Formula  Symmetry  System  Theory  Remark  Result
tetragonal YbNi2Ge2  I4/mmm  -  r²SCAN  -  real relative permittivity (n² − k²) at 633 nm -2.9; optical dielectric constant (imaginary part, 633 nm) 9.5
orthorhombic strontium orthogermanate  Pnma  -  r²SCAN  -  splitting of the top two valence bands 0.00 eV
Co3PdMn4  Im-3m  -  PET-OMat-S (machine-learned potential)  -  frequency of the lowest Γ-point optical mode (negative values denote imaginary frequencies) 125.8 1/cm
W7O18(PO4)2  P321  (0001) surface  r²SCAN+U  -  E_surf 0.13 J/m^2
tetragonal FeRhTeO6  P42nm  -  r²SCAN+U  without LO-TO splitting  highest phonon wavenumber at q = 0 (without LO–TO splitting) 751 1/cm
tetragonal SrV4O9  P4/n  -  r²SCANh  -  highest magnetic moment on any atom 0.69 μ_B; magnetic polarization J 0.00 T; energy by which FM order is favored over the best competing order -5 meV per magnetic atom
triclinic C16H14Cl3N3O  P-1  -  r²SCAN+rVV10 shifted to the HSE06 gap  -  static refractive index n(0) 1.95; ε∞ 3.79; index of refraction at 589 nm 2.12; optical birefringence (λ → ∞) 0.720; optical anisotropy Δn (589 nm) 1.041; E_onset (direct absorption, α = 1/μm) 2.93 eV
LaSn3(100)/AgInO2(01-12) stack  -  -  r²SCAN+rVV10  this method failed a lab check: work of separation  W_sep 1.38 J/m^2
monoclinic AgAlSeS  Cc  mobile electrons  HSE06+SOC  -  peak relaxation-time-normalized power factor at 300 K 1.8 ×10¹⁰ W/(m K² s); peak relaxation-time-normalized power factor at 600 K 5.0 ×10¹⁰ W/(m K² s); peak relaxation-time-normalized power factor at 900 K 9.0 ×10¹⁰ W/(m K² s)
SrF2(111) (fluorite structure)–RuAl(110) interface  -  -  r²SCAN+rVV10  -  equilibrium interfacial distance d0 2.16 Å
tetragonal Ni2RhPd  I4/mmm  -  r²SCAN  -  real relative permittivity (n² − k²) at 633 nm -20; optical dielectric constant (imaginary part, 633 nm) 26
Cs2CdHfTe4  Fddd  -  r²SCAN+rVV10  -  hull distance 16 meV/atom; energy of cohesion 3.50 eV per atom; mass per unit volume 5.20 g/cc; ΔEf with SOC -1.044 eV per atom
orthorhombic Ca2CoO4  Immm  -  r²SCAN+U  -  mass per unit volume 4.24 g/cc
orthorhombic Sr4Ni  Cmce  -  r²SCAN+rVV10  -  real relative permittivity (n² − k²) at 633 nm -7.8; optical dielectric constant (imaginary part, 633 nm) 8.9
orthorhombic Bi2MgO5  Pbca  V_O center, Wyckoff position 8c at (0.03, 0.68, 0.69)  HSE  further charges may be stable  (2+/0) thermodynamic transition level above the valence band edge 0.92 eV; (2+/0) thermodynamic transition level below the conduction band edge 0.74 eV
orthorhombic Mg5In2 (021)  Ibam  top layer Mg, then Mg and MgIn2  r²SCAN  -  E_surf 0.73 J/m^2
monoclinic Li2CoCl4  P2/m  -  r²SCAN+U  -  m*h,b 0.69 m0; valence-band hole effective mass at an angle of 35° to the reciprocal axis c* 12 m0
RuW2Te4  P1  -  r²SCAN+rVV10  -  stiffness coefficient c45 1.0 GPa; stiffness coefficient c46 1.2 GPa; stiffness coefficient c56 0.1 GPa
YCrF6  R-3  -  TM  -  net spin moment 0.38 μB/atom
hexagonal Mg6PtAu2  P-62m  -  r²SCAN  -  ε2 at 0.5 eV excluding the intraband (Drude) term 106; ε2 at 0.75 eV excluding the intraband (Drude) term 63; ε2 at 1 eV excluding the intraband (Drude) term 34; ε2 at 1.25 eV excluding the intraband (Drude) term 22; ε2 at 1.5 eV excluding the intraband (Drude) term 21; ε2 at 2 eV excluding the intraband (Drude) term 16
orthorhombic K2AuP  Cmcm  -  r²SCAN+rVV10  -  compression modulus 28 GPa
Ni3Rh7  C2/m  -  r²SCAN  -  density of electronic states at εF 1.09 per eV per atom
monoclinic CsScGeS3  P21/m  at a temperature of 600 K  r²SCAN+rVV10  -  median group velocity of heat-carrying phonons along the direction of lowest thermal conductivity 1.6 km s⁻¹; median relaxation time of heat-carrying phonons along the lowest-κ direction 10 ps
amorphous Hf57Y30Al13 oxide  -  -  r²SCAN+rVV10  a learned potential made the glass  mass density ρm 7.478 g/cc; Young modulus 129.403 GPa; cation coordination number (mean) 6.122; average bond length 2.143 Å; formation energy E_f -3.715 eV per atom